| formula | symmetry | system | method | remark | result | expt. |
|---|---|---|---|---|---|---|
| Ga4Bi3As | R3m, no. 160 | - | PET-OMAD-S (machine-learned potential) | metallic, and in good metals electrons carry most of the heat; the lattice part leaves out scattering by electrons, so may be too high | mean lattice thermal conductivity at 300 K 4.580 W/(m K); lattice thermal conductivity across the c axis at 300 K 4.873 W/(m K); lattice thermal conductivity along the c axis at 300 K 3.995 W/(m K); mean lattice thermal conductivity at 300 K with a single isotope of each element 4.597 W/(m K) | - |
| InGa2As3 | C2/m, no. 12 | - | PET-OMAD-S (machine-learned potential) | - | mean lattice thermal conductivity at 300 K 9.480 W/(m K); mean lattice thermal conductivity at 300 K with a single isotope of each element 9.521 W/(m K) | - |
| GaAlN2 | R-3m | at 6 GPa | DFT-PBEsol | doubtful | mean lattice thermal conductivity at 300 K 23.32 W/(m K); lattice thermal conductivity across the c axis at 300 K 23.62 W/(m K); lattice thermal conductivity along the c axis at 300 K 22.72 W/(m K); mean lattice thermal conductivity at 300 K with a single isotope of each element 23.53 W/(m K) | - |
| Mg2HgZnS4 | P-4m2, no. 115 | - | DFT-PBEsol | doubtful: two programs disagree under PBEsol | mean lattice thermal conductivity at 300 K 3.141 W/(m K); lattice thermal conductivity across the c axis at 300 K 4.169 W/(m K); lattice thermal conductivity along the c axis at 300 K 1.084 W/(m K); mean lattice thermal conductivity at 300 K with a single isotope of each element 3.231 W/(m K) | - |
| Al3NAs2 | I-4m2 | at 16 GPa | DFT-PBEsol | doubtful: two programs disagree under PBEsol | mean lattice thermal conductivity at 300 K 4.079 W/(m K); lattice thermal conductivity across the c axis at 300 K 5.274 W/(m K); mean lattice thermal conductivity at 300 K with a single isotope of each element 4.079 W/(m K) | - |
| CuAu-ordered InGaP2 | P-4m2, no. 115 | 1/1 SL | DFT-PBEsol | doubtful | mean lattice thermal conductivity at 300 K 53.79 W/(m K); mean lattice thermal conductivity at 300 K with a single isotope of each element 55.73 W/(m K) | - |
| Mg3HgTe4 | P-43m, no. 215 | - | DFT-PBEsol | doubtful: two programs disagree under PBEsol | mean lattice thermal conductivity at 300 K 2.251 W/(m K) | - |
| MgZn3O4 | R-3m, no. 166 | P = 2 GPa | PET-OMat-S (machine-learned potential) | - | mean lattice thermal conductivity at 300 K 4.660 W/(m K); lattice thermal conductivity across the c axis at 300 K 5.295 W/(m K); lattice thermal conductivity along the c axis at 300 K 3.390 W/(m K); mean lattice thermal conductivity at 300 K with a single isotope of each element 4.714 W/(m K) | - |
| Mg2Zn3O5 | I-4m2, no. 119 | P = 3 GPa | DFT-r2SCAN | - | mean lattice thermal conductivity at 300 K 29.57 W/(m K); lattice thermal conductivity across the c axis at 300 K 34.87 W/(m K); mean lattice thermal conductivity at 300 K with a single isotope of each element 31.94 W/(m K) | - |
| SrCaO2 | R-3m | - | DFT-r2SCAN | doubtful | mean lattice thermal conductivity at 300 K 8.669 W/(m K); lattice thermal conductivity across the c axis at 300 K 8.740 W/(m K); lattice thermal conductivity along the c axis at 300 K 8.526 W/(m K); mean lattice thermal conductivity at 300 K with a single isotope of each element 8.730 W/(m K) | - |
| cubic ZnSe | - | +1.5% uniaxial deformation along [111] | DFT-r2SCAN | - | mean lattice thermal conductivity at 300 K 17.55 W/(m K); lattice thermal conductivity across the c axis at 300 K 17.65 W/(m K); lattice thermal conductivity along the c axis at 300 K 17.33 W/(m K); mean lattice thermal conductivity at 300 K with a single isotope of each element 18.64 W/(m K) | unstrained ZnSe (F-43m): thermal conductivity 18 W/(m K) (polycrystal, CVD), thermal conductivity 0.2 W/(cm K); unstrained ZnSe (cubic, F-43m): thermal conductivity 18 W/(m K) (single crystal) |
| KGaSi | P-6m2, no. 187 | - | DFT-PBEsol | doubtful: two programs disagree under PBEsol | mean lattice thermal conductivity at 300 K 7.450 W/(m K); lattice thermal conductivity across the c axis at 300 K 10.10 W/(m K); lattice thermal conductivity along the c axis at 300 K 2.161 W/(m K); mean lattice thermal conductivity at 300 K with a single isotope of each element 7.838 W/(m K) | - |
| SiTe2 | I-42d | - | PET-MAD-S 1.6 (machine-learned potential) | - | mean lattice thermal conductivity at 300 K 3.229 W/(m K); lattice thermal conductivity across the c axis at 300 K 2.848 W/(m K); lattice thermal conductivity along the c axis at 300 K 3.990 W/(m K); mean lattice thermal conductivity at 300 K with a single isotope of each element 3.331 W/(m K) | - |
| 3C-SiC | F-43m | - | DFT-r2SCAN | - | mean lattice thermal conductivity at 300 K 487.4 W/(m K); mean lattice thermal conductivity at 300 K with a single isotope of each element 570.1 W/(m K) | thermal conductivity 490 W/(m K) (β (3C), single crystal, 300 K) |